{"formula": "Mo3Pt2Cu3", "sg": "R32, No. 155", "xc": "HSE06", "density of states within about 0.2 eV of the Fermi level [states/eV per atom]": 0.356}
{"formula": "La5CoSn", "sg": "P4/mmm, No. 123", "case": "(001) plane strained biaxially by -1.2%", "xc": "PBEsol", "density of states within about 0.2 eV of the Fermi level [states/eV per atom]": 1.213, "energy relative to the unstrained cell [meV/atom]": 2.201, "mean in-plane stress, positive in tension [GPa]": -0.973}
{"formula": "Ba2Au3Ge", "sg": "Pmm2, No. 25", "xc": "BLYP", "density of states within about 0.2 eV of the Fermi level [states/eV per atom]": 0.511}
{"formula": "Ca2Pd4InSn", "sg": "P-3m1", "case": "(10-10) surface, 3.9 Å film", "xc": "r2SCAN", "remark": "doubtful", "density of states within about 0.2 eV of the Fermi level [states/eV per atom]": 0.634}
{"formula": "BaSrAg4Ge2Si2", "sg": "Amm2, No. 38", "case": "+4.5% biaxial strain parallel to (001), zero out-of-plane strain", "xc": "mBEEF", "density of states within about 0.2 eV of the Fermi level [states/eV per atom]": 0.350}
{"formula": "ScAgGe(11-20) surface", "sg": "P-6m2, No. 187", "case": "slab thickness = 6.5 Å", "xc": "r²SCAN+SOC", "density of states within about 0.2 eV of the Fermi level [states/eV per atom]": 0.529}
{"formula": "YCu2Ga3", "sg": "P6/mmm, No. 191", "xc": "AM05", "density of states within about 0.2 eV of the Fermi level [states/eV per atom]": 0.272}
{"formula": "V2TiS4Se2", "sg": "P3m1", "case": "on the lattice of V2CrS4Se2", "xc": "rMS-RPBEl", "density of states within about 0.2 eV of the Fermi level [states/eV per atom]": 0.338, "spin polarisation near the Fermi level [%]": -32.47, "largest spin moment on one atom [μB]": 0.940}
{"formula": "Al5N2P2Sb", "sg": "I-4m2", "xc": "revTPSS", "remark": "doubtful", "density of states within about 0.2 eV of the Fermi level [states/eV per atom]": 0.154}
{"formula": "Sc4RhNi2Ga", "sg": "R-3m, No. 166", "case": "cell parameters taken from Sc4RhPd2Ga", "xc": "PBEsol", "density of states within about 0.2 eV of the Fermi level [states/eV per atom]": 0.652}
{"formula": "MgRh2NiC", "sg": "P4/mmm, No. 123", "xc": "rev-vdW-DF2", "density of states within about 0.2 eV of the Fermi level [states/eV per atom]": 0.288}
{"formula": "Co2NiAgAl4(100) surface", "sg": "Cmmm, No. 65", "case": "slab thickness = 12.1 Å", "xc": "r2SCAN", "density of states within about 0.2 eV of the Fermi level [states/eV per atom]": 0.465}
{"formula": "Co2Cu5", "sg": "Immm", "case": "(100) surface, 3.7 Å film", "xc": "MS0", "density of states within about 0.2 eV of the Fermi level [states/eV per atom]": 0.464, "largest spin moment on one atom [μB]": 1.997}
{"formula": "Cd4SnS3Se2", "sg": "Imm2, No. 44", "xc": "MVS", "density of states within about 0.2 eV of the Fermi level [states/eV per atom]": 0.102}
{"formula": "MoCr4Al", "sg": "F-43m, No. 216", "xc": "SCAN", "density of states within about 0.2 eV of the Fermi level [states/eV per atom]": 0.540}
{"formula": "YPt2Ge2", "sg": "I4/mmm, No. 139", "xc": "HSE06", "density of states within about 0.2 eV of the Fermi level [states/eV per atom]": 0.387}
{"formula": "Mo2RuNi", "sg": "I4/mmm, No. 139", "xc": "HISS+SOC", "density of states within about 0.2 eV of the Fermi level [states/eV per atom]": 0.395, "mean Fermi velocity [10⁵ m/s]": 8.396}
{"formula": "Ti2CrN", "sg": "P63/mmc", "xc": "HSE06", "density of states within about 0.2 eV of the Fermi level [states/eV per atom]": 0.438, "spin polarisation near the Fermi level [%]": 16.92, "largest spin moment on one atom [μB]": 3.454}
{"formula": "SrAuAs", "sg": "P-6m2, No. 187", "case": "under 0.5 GPa", "xc": "vdW-DF3-opt2", "density of states within about 0.2 eV of the Fermi level [states/eV per atom]": 0.145}
{"formula": "TiMoS3Se", "sg": "R3m, No. 160", "xc": "LDA", "density of states within about 0.2 eV of the Fermi level [states/eV per atom]": 0.344}
{"formula": "CoGeOS", "sg": "P4/nmm, No. 129", "xc": "LDA", "density of states within about 0.2 eV of the Fermi level [states/eV per atom]": 0.467}
{"formula": "CuFeBi", "sg": "P4/nmm, No. 129", "case": "-0.8% axial strain in the [001] direction", "xc": "r2SCAN", "density of states within about 0.2 eV of the Fermi level [states/eV per atom]": 0.402, "spin polarisation near the Fermi level [%]": -23.47, "largest spin moment on one atom [μB]": 2.949, "orbital moment of the most magnetic element [μB]": 0.097, "energy relative to the unstrained cell [meV/atom]": 0.118, "uniaxial stress, positive in tension [GPa]": -0.440}
{"formula": "NiCoGa2", "sg": "P4/mmm, No. 123", "xc": "WC", "density of states within about 0.2 eV of the Fermi level [states/eV per atom]": 0.477, "mean Fermi velocity [10⁵ m/s]": 4.343}
{"formula": "Al6ZrSn", "sg": "Amm2, No. 38", "xc": "PBEsol", "remark": "doubtful", "density of states within about 0.2 eV of the Fermi level [states/eV per atom]": 0.407}